Calculated properties

| formula | space group | theory | electron transport relaxation time τ_e [fs] | magnitude of the thermoelectric power α for electron doping of 10¹⁸ cm⁻³ within that model [uV/K] | m*_DOS (electrons, HSE06 bands) [m_0] | acoustic-phonon contribution to the hole resistivity, to the nearest 5% [%] | hole transport relaxation time τ_h [fs] | hole mobility along the highest-mobility axis (full matrix elements) [cm²/Vs] |
|---|---|---|---|---|---|---|---|---|
| Y2TeSe2 | Immm | PBEsol, with HSE06's band energies | 17 | 370 | 0.49 | 5 | 21 | 150 |